Computed values

r2SCAN+rVV10 run on BBeH₂O₅Y (space group P2₁) finished: bulk modulus = 87 GPa
r2SCAN+U run on F₈Na₃Pu₂ (space group Cmmm) finished: spin polarisation of current = 100 %
HSE06+BSE run on lead(II) oxide (space group Pnma), ultrathin sheet, 1L nanosheet finished: binding energy of the lowest direct exciton = 0.805 eV, energy of the lowest bright exciton = 2.651 eV
r2SCAN+rVV10 run on cubic Fe(110) on top of cubic K₂SiF₆(110) (remark: this method failed a lab check: work of separation) finished: work of separation = 0.452 J/m²